Computed values

At the LAK level, TiCoIrAl (space group Pmmm) shows a DOS near EF (about ±0.2 eV) of 0.306 states/eV per atom, a ⟨vF⟩ of 4.066 10⁵ m/s, a spin polarization near the Fermi level of 93.38 % and a largest atomic spin magnetic moment of 1.435 μ_B.
According to DFT-LDA, 1T-TiSe2 (space group P-3m1) (-1.2% uniaxial strain along [1-100]) has a DOS near EF (about ±0.2 eV) of 0.340 states/eV per atom, a ⟨vF⟩ of 4.563 10⁵ m/s, a strain energy of 1.083 meV atom⁻¹ and a uniaxial stress (+ tensile, − compressive) of -1.346 GPa.
At the r2SCAN meta-GGA level, TaMo5 (space group C2/m) shows a DOS near EF (about ±0.2 eV) of 0.469 states/eV per atom, a direction-averaged ωp of 7.368 eV and a direction-averaged ρλ of 7.874 10⁻¹⁶ Ω m².
According to DFT-LDA, Cr2B (space group I4/mcm) has a DOS near EF (about ±0.2 eV) of 0.856 states/eV per atom.
According to HSE06 hybrid DFT, Ta2Al (space group I4/mmm) has a DOS near EF (about ±0.2 eV) of 0.715 states/eV per atom and a ⟨vF⟩ of 4.027 10⁵ m/s.
At the TM level, CoCuAl2 (space group I4/mmm) (+1% uniaxial strain parallel to [110]) shows a DOS near EF (about ±0.2 eV) of 0.485 states/eV per atom.
At the optB88-vdW level, Ti3S (space group Cmcm) shows a DOS near EF (about ±0.2 eV) of 0.778 states/eV per atom.
According to rev-vdW-DF2, MoRu3Ni2 (space group Amm2) (+2% uniaxial strain parallel to [100]) has a DOS near EF (about ±0.2 eV) of 1.085 states/eV per atom, a strain energy of 7.194 meV atom⁻¹ and a uniaxial stress (+ tensile, − compressive) of 8.058 GPa.
According to HSE06 hybrid DFT, TaRu4Au (space group F-43m) (lattice parameters set to TaFe4Au values) has a DOS near EF (about ±0.2 eV) of 0.868 states/eV per atom, an arithmetic mean of the Voigt and Reuss shear moduli of 91.56 GPa, an E_VRH of 254.7 GPa, a C11 of 488.2 GPa, a C12 of 339.1 GPa and a C44 of 105.0 GPa.
At the HSE06 hybrid DFT level, a (10-10)-oriented slab of Mg2Ir3Sb (slab thickness of about 8 Å, indexed in the ordered cell, Mg atoms nearest the surface replaced with Cd) shows a DOS near EF (about ±0.2 eV) of 0.466 states/eV per atom.
At the mBEEF level, NbTiB4 (space group P6/mmm) shows a DOS near EF (about ±0.2 eV) of 0.238 states/eV per atom.
According to GGA-PBEsol, Sr2RuRhO6 (space group R-3) has a DOS near EF (about ±0.2 eV) of 0.279 states/eV per atom, a spin polarization near the Fermi level of 12.73 % and a largest atomic spin magnetic moment of 1.229 μ_B.